BaAcAgS3 (Cmcm) | r2SCAN+rVV10 | cell volume V (Z = 4) 653.3 Å³ | volume per atom 27.22 Å³
tetragonal intermetallic FeNi<sub>2</sub>Pt (P4/mmm) | r2SCAN | cell volume V 48.96 Å³ | number of atoms in the cell 4
rhombohedral Pb<sub>4</sub>CdSTe<sub>4</sub> (R3m) | r2SCAN | cell volume V (hexagonal axes, Z = 3) 950.5 Å³ | volume per atom 31.68 Å³
monoclinic sodium strontium lanthanum sulfide (NaSr<sub>2</sub>LaS<sub>4</sub>) (P2/m) | MS0 | cell volume V (8 atoms) 212.0 Å³
trigonal intermetallic CoCu (P-3m1) | SevenNet-l3i5 (machine-learned potential) | cell volume V (Z = 2) 45.85 Å³
rhombohedral ordered Hf<sub>0.25</sub>Zr<sub>0.75</sub>O<sub>2</sub> (R-3m) | PBEsol | cell volume V (hexagonal axes) 388.4 Å³ | number of atoms in the cell 36
L10 iron palladium | PBEsol | cell volume V (2 atoms) 26.32 Å³
rutile VO2 (P42/mnm) | SevenNet-0 (machine-learned potential) (remark: doubtful: it relaxed to a cell whose proportions differ from the given one's by over 8%) | cell volume V 61.88 Å³ | number of formula units Z 2 | volume per atom 10.31 Å³
Hf2V3Pt (R-3m) | r2SCAN | cell volume V (hexagonal axes) 292.7 Å³ | number of atoms in the cell 18
tetragonal intermetallic Y<sub>2</sub>Ni<sub>2</sub>Pt<sub>5</sub>Zn (P4/mbm) | r2SCAN | cell volume V (20 atoms) 325.6 Å³
spinel zinc aluminum selenide | r2SCAN | cell volume V 1189 Å³ | number of atoms in the cell 56
monoclinic SeCl<sub>4</sub> (selenium tetrachloride) (C2/c) | PBEsol | cell volume V (Z = 16) 2415 Å³ | volume per atom 30.19 Å³
wurtzite lithium chloride | r2SCAN+rVV10 | cell volume V 80.32 Å³ | number of atoms in the cell 4
monoclinic MgGa<sub>2</sub>Se<sub>2</sub>S<sub>2</sub> (C2) | PBEsol | cell volume V (14 atoms) 322.8 Å³
cubic Cu<sub>3</sub>TaTe<sub>4</sub> (copper tantalum telluride) (P-43m) | PET-OMat-S (machine-learned potential) | cell volume V 216.5 Å³ | number of formula units Z 1
triclinic (P<sub>2</sub>I<sub>4</sub>)(NH<sub>3</sub>) (P1) | r2SCAN+D4 | cell volume V 273.2 Å³ | number of atoms in the cell 10
orthorhombic MgVOF<sub>3</sub> (C222<sub>1</sub>) | PBE+U | cell volume V 307.4 Å³ | number of formula units Z 4 | volume per atom 12.81 Å³
tetragonal intermetallic FeCoCdPb (P4mm) | SevenNet-l3i5 (machine-learned potential) | cell volume V (Z = 1) 67.90 Å³
tetragonal thallium magnesium telluride (Tl<sub>2</sub>Mg<sub>3</sub>Te<sub>4</sub>) (P4<sub>2</sub>/nnm) | r2SCAN+rVV10 | cell volume V (Z = 2) 591.8 Å³ | volume per atom 32.88 Å³
Zr4SeS (P-6m2) | r2SCAN | cell volume V (6 atoms) 127.1 Å³
orthorhombic copper mercury indium sulfide (Cu<sub>2</sub>HgIn<sub>2</sub>S<sub>5</sub>) (C222<sub>1</sub>) | r2SCAN | cell volume V 883.6 Å³ | number of formula units Z 4
Ruddlesden-Popper barium orthostannate (I4/mmm) | PET-OMat-S (machine-learned potential) | cell volume V 239.6 Å³ | number of atoms in the cell 14
tetragonal CuHg<sub>2</sub>BSe<sub>4</sub> (I-4) | r2SCAN | cell volume V 359.0 Å³ | number of formula units Z 2
rhombohedral intermetallic RhCo (R-3m) | PBE | cell volume V (hexagonal axes) 76.16 Å³ | number of formula units Z 3 | volume per atom 12.69 Å³
Zr2CTe (R3m) | r2SCAN | cell volume V (hexagonal axes) 218.4 Å³ | number of formula units Z 3
CrB-type yttrium monosilicide | CHGNet 0.3.0 (machine-learned potential) | cell volume V 173.8 Å³ | number of formula units Z 4 | volume per atom 21.73 Å³
orthorhombic copper(II) telluride | OFR2 | cell volume V 92.00 Å³ | number of atoms in the cell 4 | volume per atom 23.00 Å³
chalcopyrite magnesium silicon arsenide | PBE+D3 | cell volume V 374.6 Å³ | number of formula units Z 4
tetragonal intermetallic Sc<sub>2</sub>Ni<sub>2</sub>In (P4/mbm) | r2SCAN | cell volume V (10 atoms) 168.8 Å³ | volume per atom 16.88 Å³
BaNiCl6 (R-3m) | HSE06 | cell volume V (hexagonal axes) 621.0 Å³ | number of atoms in the cell 24
tetragonal intermetallic Sc<sub>2</sub>TcAu (P4/mmm) | r2SCAN | cell volume V 71.68 Å³ | number of atoms in the cell 4
anti-NiAs-type niobium mononitride | r2SCAN | cell volume V (4 atoms) 42.61 Å³ | volume per atom 10.65 Å³